DFT results

Cs2Pt [P63/mmc] was studied in PET-OMat-S (machine-learned potential), where its volume of the unit cell equals 244.2 Å³, its number of formula units Z equals 2 and its volume per atom equals 40.69 Å³. HPd8 [F-43m] was studied in r2SCAN, where its unit cell volume equals 494.6 Å³ and its number of atoms in the cell equals 36. La2Rh4FeBi3 [P-4m2] was studied in PBEsol (remark: not the ground state), where its unit cell volume equals 214.4 Å³, its number of atoms in the cell equals 10 and its volume per atom equals 21.44 Å³. Within r2SCAN, 1T-PtTe2 is found to have a unit-cell volume of 78.20 Å³ and a number of atoms in the cell of 3. As2Ga5Sb3 [I-4m2] was studied in r2SCAN, where its unit cell volume equals 526.3 Å³ and its number of formula units Z equals 2. CrMnP2 [P63/mmc] was studied in HSE06 (remark: doubtful), where its unit cell volume equals 127.6 Å³ and its number of atoms in the cell equals 8. Co4MnPd [P2/m] was studied in r2SCAN, where its cell volume equals 73.00 Å³ and its number of formula units Z equals 1. Within r2SCAN, NbO5P [Pca21] is found to have a cell volume V of 800.2 Å³ and a number of formula units Z of 8.